Computed values

According to RPBE, NbMoN2 in Pmm2 has a cell volume of 42.93 Å³ and a number of formula units Z of 1.
According to PBEsol, Cu5Al in F-43m has a cell volume (24 atoms) of 297.0 Å³ and a volume per atom of 12.37 Å³.
According to PET-OMat-S (machine-learned potential), CoCuAl2 in P4/mmm has a cell volume (Z = 1) of 49.76 Å³ and a volume per atom of 12.44 Å³.
According to r2SCAN, LiCa4In3 in Im-3m has a cell volume of 454.1 Å³, a number of formula units Z of 2 and a volume per atom of 28.38 Å³.
According to MACE-MPA-0 (machine-learned potential), Li3TaSe2Te2 in Cc has a cell volume (Z = 4) of 1088 Å³.
At the r2SCAN level, Pd6Cd in R-3 shows a cell volume (hexagonal axes, 21 atoms) of 327.2 Å³.
According to LAK, β-nickel monoaluminide has a cell volume of 24.07 Å³ and a number of atoms in the cell of 2.
At the r²SCAN+rVV10 level, Pb3TiO5 in P21 shows a cell volume (18 atoms) of 310.9 Å³.
According to r²SCAN+D3(BJ), ordered Mo0.75W0.25S2 in Imm2 has a cell volume (24 atoms) of 429.3 Å³.
At the WC level, cadmium selenide in P63/mmc shows a cell volume of 90.78 Å³ and a number of atoms in the cell of 4.
According to PBEsol, Ta5NbN6 in P-62m has a cell volume of 125.3 Å³ and a number of atoms in the cell of 12.
At the PET-OMAD-S (machine-learned potential) level, Ba2NiPtSe6 in P-3m1 shows a cell volume (10 atoms) of 243.4 Å³.